{"formula": "skutterudite Os4ThAs12", "xc": "r2SCAN with spin–orbit coupling", "remark": "The undoped crystal's own electrons and holes change the coefficient by 10 μV/K or more up to 10¹⁸ per cm³ at 600 K and up to 10¹⁹ at 900 K, and the second set's often at heavier doping and lower temperature too. Those values hang on the gap, and on giving electrons and holes the same relaxation time. r2SCAN usually makes a gap too narrow. HSE06 gives these bands a gap of 0.65 eV", "undoped conductivity over relaxation time (300 K) [×10¹⁸ per Ω m s]": 0.00013, "undoped conductivity over relaxation time (600 K) [×10¹⁸ per Ω m s]": 0.061, "undoped conductivity over relaxation time (900 K) [×10¹⁸ per Ω m s]": 0.58}
{"formula": "BaPdNpS3", "sg": "P21/m", "xc": "DFT-HSE06", "calculated band gap [eV]": 0.00}
{"formula": "tetragonal Ni4Y3B4C3", "sg": "I4/mmm", "xc": "DFT-r2SCAN", "mean interband ε2 from 800 to 2500 nm": 20}
{"formula": "MnMgSiO4 olivine", "xc": "r2SCAN+U+rVV10", "net moment [μB/atom]": 0.00}
{"formula": "rhombohedral ZrAc3K3S8", "sg": "R-3m", "xc": "r2SCAN+rVV10 shifted to the HSE06 gap", "refractive index at 589 nm (across c)": 2.33, "refractive index at 589 nm (along c)": 2.13}
{"formula": "tetragonal Zn2PdY3", "sg": "P4/mmm", "xc": "DFT-r2SCAN", "remark": "metallic, and in good metals electrons carry most of the heat", "electronic thermal conductivity by Wiedemann Franz at 300 K [W/(m K)]": 21, "bulk over shear modulus": 2.03, "longitudinal sound speed [km/s]": 4.41, "transverse sound speed [km/s]": 2.41, "mean sound speed [km/s]": 2.68, "Debye temperature [K]": 284, "minimum lattice thermal conductivity [W/(m K)]": 0.65}
{"formula": "tolovkite (IrSbS)", "sg": "P213", "case": "vacancy-mediated S self-diffusion, ion charge: -2, path: the easiest", "xc": "r2SCAN on a learned potential's paths", "migration barrier [eV]": 3.41}
{"formula": "tetragonal IrMnBaAs2", "sg": "I-4m2", "case": "(100) face, 5.9 Å thick layer", "xc": "PBEsol+DMFT", "remark": "not the ground state", "largest lasting moment of a d shell in the paramagnet [μB]": 3.695, "largest instantaneous moment of a d shell [μB]": 3.811}
{"formula": "orthorhombic Pt3NiTa6", "sg": "Amm2", "case": "(100) in-plane biaxial strain of -1.5%", "xc": "PET-OMat-S (machine-learned potential)", "remark": "without LO-TO splitting", "top optical phonon [cm-1]": 183}
{"formula": "Nb2Rh2GaSb", "sg": "I-42d", "case": "(110) surface, ending in Nb2Rh2GaSb over Nb2Rh2GaSb", "xc": "DFT-r2SCAN", "outer atoms move out from slab middle (Rh) [Å]": -0.15, "outer atoms move out from slab middle (Nb) [Å]": -0.10, "outer atoms move out from slab middle (Sb) [Å]": 0.27, "outer atoms move out from slab middle (Ga) [Å]": -0.19}
{"formula": "orthorhombic InSn2SbSe5", "sg": "Cmc21", "case": "nanosheet, 2 monolayers", "xc": "r2SCAN+rVV10", "surface electron affinity [eV]": 3.72}
{"formula": "cubic Laves phase Co2Ti", "case": "Ca atom occupying a Ti lattice site, 1 out of 8", "xc": "BEEF-vdW", "substitution energy [eV]": 1.78}